Computed values

We ran r2SCAN+rVV10 on monoclinic Sr3Tm2UP6 in C2/m, monoclinic (remark: 4f levels left out) and found that its energy above hull is 33 meV/atom, its density is 5.73 g/cm³ and its formation energy with spin-orbit coupling is -1.460 eV/atom.